{"formula": "Rb-Li-Tl-Bi compound RbLiTlBi", "sg": "R3m, #160", "xc": "r2SCAN+rVV10", "mean atoms-in-molecules (AIM) basin volume for Rb [Å³]": 32.7, "mean atoms-in-molecules (AIM) basin volume for Li [Å³]": 4.4, "mean atoms-in-molecules (AIM) basin volume for Tl [Å³]": 42.5, "mean atoms-in-molecules (AIM) basin volume for Bi [Å³]": 57.8}
{"formula": "potassium thallium iron iodide KTlFe2I8", "sg": "C2/m, #12", "xc": "r2SCAN+U+rVV10", "mean atoms-in-molecules (AIM) basin volume for K [Å³]": 22.6, "mean atoms-in-molecules (AIM) basin volume for Tl [Å³]": 33.8, "mean atoms-in-molecules (AIM) basin volume for Fe [Å³]": 14.3, "mean atoms-in-molecules (AIM) basin volume for I [Å³]": 51.4}
{"formula": "Na-Au-Zn compound Na2AuZn3", "sg": "R-3m, #166", "xc": "r2SCAN meta-GGA", "mean atoms-in-molecules (AIM) basin volume for Na [Å³]": 9.1, "mean atoms-in-molecules (AIM) basin volume for Au [Å³]": 29.7, "mean atoms-in-molecules (AIM) basin volume for Zn [Å³]": 20.6}
{"formula": "Ba-Au-Zn compound BaAu2Zn2", "sg": "P4/nmm, #129", "xc": "r2SCAN meta-GGA", "mean atoms-in-molecules (AIM) basin volume for Ba [Å³]": 25.8, "mean atoms-in-molecules (AIM) basin volume for Au [Å³]": 27.6, "mean atoms-in-molecules (AIM) basin volume for Zn [Å³]": 16.2}
{"formula": "radium gadolinium molybdenum oxide Ra3Gd2MoO9", "sg": "P-3m1, #164", "xc": "r2SCAN meta-GGA", "mean atoms-in-molecules (AIM) basin volume for Ra [Å³]": 26.6, "mean atoms-in-molecules (AIM) basin volume for Gd [Å³]": 14.1, "mean atoms-in-molecules (AIM) basin volume for Mo [Å³]": 8.4, "mean atoms-in-molecules (AIM) basin volume for O [Å³]": 14.3}
{"formula": "Cs2PoS2", "sg": "Cmc21", "xc": "r2SCAN+rVV10", "mean atoms-in-molecules (AIM) basin volume for Cs [Å³]": 37.2, "mean atoms-in-molecules (AIM) basin volume for Po [Å³]": 35.9, "mean atoms-in-molecules (AIM) basin volume for S [Å³]": 33.0}
{"formula": "Ca-Mg compound CaMg3", "sg": "P63/mmc, #194", "xc": "r2SCAN meta-GGA", "mean atoms-in-molecules (AIM) basin volume for Ca [Å³]": 17.0, "mean atoms-in-molecules (AIM) basin volume for Mg [Å³]": 30.2}
{"formula": "SrAt2·2H2O", "sg": "C2/c, #15", "xc": "r2SCAN meta-GGA", "mean atoms-in-molecules (AIM) basin volume for Sr [Å³]": 20.0, "mean atoms-in-molecules (AIM) basin volume for O [Å³]": 16.9, "mean atoms-in-molecules (AIM) basin volume for H [Å³]": 2.5, "mean atoms-in-molecules (AIM) basin volume for At [Å³]": 51.2}
{"formula": "nickel iridium silicide NiIrSi2", "sg": "Pmm2, #25", "xc": "r2SCAN meta-GGA", "mean atoms-in-molecules (AIM) basin volume for Ni [Å³]": 11.7, "mean atoms-in-molecules (AIM) basin volume for Ir [Å³]": 18.9, "mean atoms-in-molecules (AIM) basin volume for Si [Å³]": 9.6}
{"formula": "TlAg2GaTe4", "sg": "I-4", "xc": "r2SCAN+rVV10", "mean atoms-in-molecules (AIM) basin volume for Tl [Å³]": 29.7, "mean atoms-in-molecules (AIM) basin volume for Ag [Å³]": 25.5, "mean atoms-in-molecules (AIM) basin volume for Ga [Å³]": 18.3, "mean atoms-in-molecules (AIM) basin volume for Te [Å³]": 39.9}
{"formula": "La2RhCu3Sb4", "sg": "P-4m2", "xc": "r2SCAN meta-GGA", "mean atoms-in-molecules (AIM) basin volume for La [Å³]": 23.3, "mean atoms-in-molecules (AIM) basin volume for Rh [Å³]": 21.1, "mean atoms-in-molecules (AIM) basin volume for Cu [Å³]": 15.5, "mean atoms-in-molecules (AIM) basin volume for Sb [Å³]": 26.2}
{"formula": "barium platinum arsenide Ba12Pt5As", "sg": "C2/m, #12", "xc": "r2SCAN+rVV10", "mean atoms-in-molecules (AIM) basin volume for Ba [Å³]": 46.5, "mean atoms-in-molecules (AIM) basin volume for Pt [Å³]": 44.1, "mean atoms-in-molecules (AIM) basin volume for As [Å³]": 45.5}